Calculations on WIr2 (Cmcm) with r²SCAN yield a plasma frequency ω_p of 5.73 eV, a root mean square (RMS) electron velocity on the Fermi surface of 5.56 ×10⁵ m/s, a resistivity–mean free path product (ρλ) of 8.90 ×10⁻¹⁶ Ω m², a smallest intraband plasma frequency of 4.14 eV, a highest plasma frequency ω_p in any direction of 7.14 eV and a resistivity–mean free path product along the best axis of 5.93 ×10⁻¹⁶ Ω m².

With r²SCAN, we obtain for orthorhombic IrRhCoTi (#47) a plasma frequency ω_p of 4.42 eV, a root mean square (RMS) electron velocity on the Fermi surface of 3.90 ×10⁵ m/s, a resistivity–mean free path product (ρλ) of 10.4 ×10⁻¹⁶ Ω m², a smallest intraband plasma frequency of 2.98 eV, a highest plasma frequency ω_p in any direction of 5.26 eV and a resistivity–mean free path product along the best axis of 7.33 ×10⁻¹⁶ Ω m².

Calculations on tetragonal AlRh3La2Si4 (#115) with r²SCAN yield a plasma frequency ω_p of 4.14 eV, a root mean square (RMS) electron velocity on the Fermi surface of 4.89 ×10⁵ m/s, a resistivity–mean free path product (ρλ) of 14.7 ×10⁻¹⁶ Ω m², a smallest intraband plasma frequency of 2.46 eV, a highest plasma frequency ω_p in any direction of 4.77 eV and a resistivity–mean free path product along the best axis of 11.5 ×10⁻¹⁶ Ω m².

With r²SCAN, we obtain for tetragonal Al3Ru2Fe (#123) a plasma frequency ω_p of 3.76 eV, a root mean square (RMS) electron velocity on the Fermi surface of 4.65 ×10⁵ m/s, a resistivity–mean free path product (ρλ) of 18.0 ×10⁻¹⁶ Ω m², a smallest intraband plasma frequency of 3.49 eV, a highest plasma frequency ω_p in any direction of 3.89 eV and a resistivity–mean free path product along the best axis of 16.3 ×10⁻¹⁶ Ω m².

With r²SCAN, we obtain for cubic Al4YSr (#216) a plasma frequency ω_p of 4.18 eV, a root mean square (RMS) electron velocity on the Fermi surface of 5.70 ×10⁵ m/s and a resistivity–mean free path product (ρλ) of 17.2 ×10⁻¹⁶ Ω m².

Calculations on rock-salt YbS with r²SCAN yield a plasma frequency ω_p of 1.32 eV, a root mean square (RMS) electron velocity on the Fermi surface of 1.76 ×10⁵ m/s and a resistivity–mean free path product (ρλ) of 63.2 ×10⁻¹⁶ Ω m².

With r²SCAN+rVV10, we obtain for Sr2CaGaO (P4/mmm) a plasma frequency ω_p of 2.52 eV, a root mean square (RMS) electron velocity on the Fermi surface of 4.39 ×10⁵ m/s, a resistivity–mean free path product (ρλ) of 37.4 ×10⁻¹⁶ Ω m², a smallest intraband plasma frequency of 2.33 eV, a highest plasma frequency ω_p in any direction of 2.87 eV and a resistivity–mean free path product along the best axis of 28.9 ×10⁻¹⁶ Ω m².

With r²SCAN, we obtain for tetragonal Ni4La2P3 (#119) a plasma frequency ω_p of 2.41 eV, a root mean square (RMS) electron velocity on the Fermi surface of 3.46 ×10⁵ m/s, a resistivity–mean free path product (ρλ) of 33.0 ×10⁻¹⁶ Ω m², a smallest intraband plasma frequency of 1.41 eV, a highest plasma frequency ω_p in any direction of 2.78 eV and a resistivity–mean free path product along the best axis of 24.7 ×10⁻¹⁶ Ω m².

Calculations on orthorhombic Al9Ag2La3 (#71) with r²SCAN yield a plasma frequency ω_p of 2.96 eV, a root mean square (RMS) electron velocity on the Fermi surface of 4.06 ×10⁵ m/s, a resistivity–mean free path product (ρλ) of 24.9 ×10⁻¹⁶ Ω m², a smallest intraband plasma frequency of 2.61 eV, a highest plasma frequency ω_p in any direction of 3.14 eV and a resistivity–mean free path product along the best axis of 22.3 ×10⁻¹⁶ Ω m².

Calculations on orthorhombic Pa2Se4Br (#46) with r²SCAN+rVV10 yield a plasma frequency ω_p of 0.31 eV, a root mean square (RMS) electron velocity on the Fermi surface of 0.75 ×10⁵ m/s, a resistivity–mean free path product (ρλ) of 427 ×10⁻¹⁶ Ω m², a smallest intraband plasma frequency of 0.20 eV, a highest plasma frequency ω_p in any direction of 0.42 eV and a resistivity–mean free path product along the best axis of 296 ×10⁻¹⁶ Ω m².

Calculations on rhombohedral PtCa3NaO6 (#167) with r²SCAN yield a plasma frequency ω_p of 1.02 eV, a root mean square (RMS) electron velocity on the Fermi surface of 1.34 ×10⁵ m/s, a resistivity–mean free path product (ρλ) of 69.0 ×10⁻¹⁶ Ω m², a smallest intraband plasma frequency of 0.91 eV, a highest plasma frequency ω_p in any direction of 1.07 eV and a resistivity–mean free path product along the best axis of 61.4 ×10⁻¹⁶ Ω m².

Calculations on MnPd4Pt4 (I4/mmm) with r²SCAN yield a plasma frequency ω_p of 5.44 eV, a root mean square (RMS) electron velocity on the Fermi surface of 4.10 ×10⁵ m/s, a resistivity–mean free path product (ρλ) of 8.27 ×10⁻¹⁶ Ω m², a smallest intraband plasma frequency of 5.36 eV, a highest plasma frequency ω_p in any direction of 5.48 eV and a resistivity–mean free path product along the best axis of 8.25 ×10⁻¹⁶ Ω m².

With r²SCAN, we obtain for Hf3Co8Ni (R3m) a plasma frequency ω_p of 2.47 eV, a root mean square (RMS) electron velocity on the Fermi surface of 2.07 ×10⁵ m/s, a resistivity–mean free path product (ρλ) of 22.3 ×10⁻¹⁶ Ω m², a smallest intraband plasma frequency of 2.42 eV, a highest plasma frequency ω_p in any direction of 2.49 eV and a resistivity–mean free path product along the best axis of 21.3 ×10⁻¹⁶ Ω m².

With r²SCAN, we obtain for tetragonal AuPd3Ti2 (#99) a plasma frequency ω_p of 3.82 eV, a root mean square (RMS) electron velocity on the Fermi surface of 5.07 ×10⁵ m/s, a resistivity–mean free path product (ρλ) of 17.8 ×10⁻¹⁶ Ω m², a smallest intraband plasma frequency of 2.82 eV, a highest plasma frequency ω_p in any direction of 4.24 eV and a resistivity–mean free path product along the best axis of 14.3 ×10⁻¹⁶ Ω m².

With r²SCAN, we obtain for Y3Ga3AlGe2 (P-62m) a plasma frequency ω_p of 2.36 eV, a root mean square (RMS) electron velocity on the Fermi surface of 3.66 ×10⁵ m/s, a resistivity–mean free path product (ρλ) of 36.7 ×10⁻¹⁶ Ω m², a smallest intraband plasma frequency of 2.34 eV, a highest plasma frequency ω_p in any direction of 2.40 eV and a resistivity–mean free path product along the best axis of 36.1 ×10⁻¹⁶ Ω m².

Calculations on Ce2Rh2Ga (C2/c) with r²SCAN yield a plasma frequency ω_p of 2.11 eV, a root mean square (RMS) electron velocity on the Fermi surface of 1.75 ×10⁵ m/s, a resistivity–mean free path product (ρλ) of 24.6 ×10⁻¹⁶ Ω m², a smallest intraband plasma frequency of 2.01 eV, a highest plasma frequency ω_p in any direction of 2.29 eV and a resistivity–mean free path product along the best axis of 21.2 ×10⁻¹⁶ Ω m².

Calculations on ZrTi3As2 (I4mm) with r²SCAN yield a plasma frequency ω_p of 3.49 eV, a root mean square (RMS) electron velocity on the Fermi surface of 3.97 ×10⁵ m/s, a resistivity–mean free path product (ρλ) of 16.6 ×10⁻¹⁶ Ω m², a smallest intraband plasma frequency of 2.03 eV, a highest plasma frequency ω_p in any direction of 4.02 eV and a resistivity–mean free path product along the best axis of 12.7 ×10⁻¹⁶ Ω m².

With r²SCAN, we obtain for monoclinic Ga3CoZr2 (#8) a plasma frequency ω_p of 1.74 eV, a root mean square (RMS) electron velocity on the Fermi surface of 2.09 ×10⁵ m/s, a resistivity–mean free path product (ρλ) of 36.5 ×10⁻¹⁶ Ω m², a smallest intraband plasma frequency of 1.47 eV, a highest plasma frequency ω_p in any direction of 1.99 eV and a resistivity–mean free path product along the best axis of 29.9 ×10⁻¹⁶ Ω m².

Calculations on hexagonal ZnHf4C3 (#194) with r²SCAN yield a plasma frequency ω_p of 3.42 eV, a root mean square (RMS) electron velocity on the Fermi surface of 5.69 ×10⁵ m/s, a resistivity–mean free path product (ρλ) of 24.3 ×10⁻¹⁶ Ω m², a smallest intraband plasma frequency of 1.92 eV, a highest plasma frequency ω_p in any direction of 3.97 eV and a resistivity–mean free path product along the best axis of 18.5 ×10⁻¹⁶ Ω m².

Calculations on FeIr2 (I4/mmm) with r²SCAN yield a plasma frequency ω_p of 4.88 eV, a root mean square (RMS) electron velocity on the Fermi surface of 3.82 ×10⁵ m/s, a resistivity–mean free path product (ρλ) of 8.79 ×10⁻¹⁶ Ω m², a smallest intraband plasma frequency of 4.08 eV, a highest plasma frequency ω_p in any direction of 5.23 eV and a resistivity–mean free path product along the best axis of 7.92 ×10⁻¹⁶ Ω m².

Calculations on hexagonal PtLi2Si3 (#194) with r²SCAN yield a plasma frequency ω_p of 1.07 eV, a root mean square (RMS) electron velocity on the Fermi surface of 4.56 ×10⁵ m/s, a resistivity–mean free path product (ρλ) of 214 ×10⁻¹⁶ Ω m², a smallest intraband plasma frequency of 1.01 eV, a highest plasma frequency ω_p in any direction of 1.16 eV and a resistivity–mean free path product along the best axis of 210 ×10⁻¹⁶ Ω m².

Calculations on orthorhombic Pd3CaB (#63) with r²SCAN yield a plasma frequency ω_p of 3.73 eV, a root mean square (RMS) electron velocity on the Fermi surface of 4.11 ×10⁵ m/s, a resistivity–mean free path product (ρλ) of 16.0 ×10⁻¹⁶ Ω m², a smallest intraband plasma frequency of 2.78 eV, a highest plasma frequency ω_p in any direction of 4.19 eV and a resistivity–mean free path product along the best axis of 12.3 ×10⁻¹⁶ Ω m².

Calculations on orthorhombic Ru2Dy3Ge3 (#63) with r²SCAN yield a plasma frequency ω_p of 2.17 eV, a root mean square (RMS) electron velocity on the Fermi surface of 2.98 ×10⁵ m/s, a resistivity–mean free path product (ρλ) of 33.5 ×10⁻¹⁶ Ω m², a smallest intraband plasma frequency of 1.79 eV, a highest plasma frequency ω_p in any direction of 2.74 eV and a resistivity–mean free path product along the best axis of 22.6 ×10⁻¹⁶ Ω m².

With r²SCAN, we obtain for SrPtZn11 (C2/m) a plasma frequency ω_p of 5.30 eV, a root mean square (RMS) electron velocity on the Fermi surface of 7.20 ×10⁵ m/s, a resistivity–mean free path product (ρλ) of 13.6 ×10⁻¹⁶ Ω m², a smallest intraband plasma frequency of 4.47 eV, a highest plasma frequency ω_p in any direction of 6.26 eV and a resistivity–mean free path product along the best axis of 10.5 ×10⁻¹⁶ Ω m².

With r²SCAN, we obtain for monoclinic InPd4Ta (#12) a plasma frequency ω_p of 4.39 eV, a root mean square (RMS) electron velocity on the Fermi surface of 4.62 ×10⁵ m/s, a resistivity–mean free path product (ρλ) of 13.1 ×10⁻¹⁶ Ω m², a smallest intraband plasma frequency of 3.55 eV, a highest plasma frequency ω_p in any direction of 4.81 eV and a resistivity–mean free path product along the best axis of 11.3 ×10⁻¹⁶ Ω m².

Calculations on orthorhombic AlFeZr (#74) with r²SCAN yield a plasma frequency ω_p of 3.59 eV, a root mean square (RMS) electron velocity on the Fermi surface of 3.83 ×10⁵ m/s, a resistivity–mean free path product (ρλ) of 15.5 ×10⁻¹⁶ Ω m², a smallest intraband plasma frequency of 2.77 eV, a highest plasma frequency ω_p in any direction of 4.07 eV and a resistivity–mean free path product along the best axis of 12.5 ×10⁻¹⁶ Ω m².

Calculations on monoclinic Al2V3Ti2 (#12) with r²SCAN yield a plasma frequency ω_p of 1.62 eV, a root mean square (RMS) electron velocity on the Fermi surface of 1.45 ×10⁵ m/s, a resistivity–mean free path product (ρλ) of 30.3 ×10⁻¹⁶ Ω m², a smallest intraband plasma frequency of 1.27 eV, a highest plasma frequency ω_p in any direction of 1.93 eV and a resistivity–mean free path product along the best axis of 22.1 ×10⁻¹⁶ Ω m².

With r²SCAN, we obtain for monoclinic FeNi2Se4 (#12) a plasma frequency ω_p of 3.03 eV, a root mean square (RMS) electron velocity on the Fermi surface of 3.74 ×10⁵ m/s, a resistivity–mean free path product (ρλ) of 22.5 ×10⁻¹⁶ Ω m², a smallest intraband plasma frequency of 2.36 eV, a highest plasma frequency ω_p in any direction of 3.60 eV and a resistivity–mean free path product along the best axis of 17.2 ×10⁻¹⁶ Ω m².

With r²SCAN, we obtain for trigonal ZnRhTi (#164) a plasma frequency ω_p of 3.26 eV, a root mean square (RMS) electron velocity on the Fermi surface of 3.62 ×10⁵ m/s, a resistivity–mean free path product (ρλ) of 18.1 ×10⁻¹⁶ Ω m², a smallest intraband plasma frequency of 2.87 eV, a highest plasma frequency ω_p in any direction of 3.43 eV and a resistivity–mean free path product along the best axis of 16.5 ×10⁻¹⁶ Ω m².

With r²SCAN, we obtain for monoclinic InZn2Sc8 (#12) a plasma frequency ω_p of 1.81 eV, a root mean square (RMS) electron velocity on the Fermi surface of 1.88 ×10⁵ m/s, a resistivity–mean free path product (ρλ) of 30.7 ×10⁻¹⁶ Ω m², a smallest intraband plasma frequency of 1.39 eV, a highest plasma frequency ω_p in any direction of 2.00 eV and a resistivity–mean free path product along the best axis of 24.4 ×10⁻¹⁶ Ω m².

Calculations on hexagonal Ga2Pd3Sr (#191) with r²SCAN yield a plasma frequency ω_p of 4.90 eV, a root mean square (RMS) electron velocity on the Fermi surface of 9.62 ×10⁵ m/s, a resistivity–mean free path product (ρλ) of 22.0 ×10⁻¹⁶ Ω m², a smallest intraband plasma frequency of 2.37 eV, a highest plasma frequency ω_p in any direction of 7.80 eV and a resistivity–mean free path product along the best axis of 9.38 ×10⁻¹⁶ Ω m².

Calculations on hexagonal Zr3GeC2 (#194) with r²SCAN yield a plasma frequency ω_p of 4.58 eV, a root mean square (RMS) electron velocity on the Fermi surface of 6.95 ×10⁵ m/s, a resistivity–mean free path product (ρλ) of 17.0 ×10⁻¹⁶ Ω m², a smallest intraband plasma frequency of 4.23 eV, a highest plasma frequency ω_p in any direction of 4.74 eV and a resistivity–mean free path product along the best axis of 16.1 ×10⁻¹⁶ Ω m².